Researchers measured ErFeO3 (powder, orthorhombic distorted perovskite, for Er, along [001], 1.25 K) and found that its ordered moment is 5.8 μB.
Researchers measured Ni3Mn (Pm-3m, Cu3Au type, long-range order parameter 0.74, for Mn, 0 K) and found that its ordered moment is 3.83 μB.